Computed values

* Ti (titanium) [Fm3̄m]: MEAM (force field) cell volume V (4 atoms) 70.60 Å³, volume per atom 17.65 Å³
* InGaSe₂ [P4/mmm]: r²SCAN volume of the unit cell 92.13 Å³, number of formula units Z 1
* Fe₂BrF₅ [P4/nbm]: r2SCAN+rVV10 conventional cell volume (16 atoms) 250.4 Å³
* SrIn₂Te₂Br₂ [P3m1]: r2SCAN+rVV10 volume of the unit cell 252.8 Å³, number of formula units Z 1
* CsNiI₃ [Pm3̄m]: r2SCAN+rVV10 cell volume (Z = 1) 172.5 Å³
* SiC₃ [P6̄m2]: GFN1-xTB (tight binding) unit-cell volume (Z = 1) 48.92 Å³
* wurtzite indium phosphide [P6₃mc]: revPBE unit cell volume (4 atoms) 109.6 Å³
* In₂Te [P3̄m1]: GGA-PBEsol cell volume V 89.09 Å³, number of formula units Z 1, volume per atom 29.70 Å³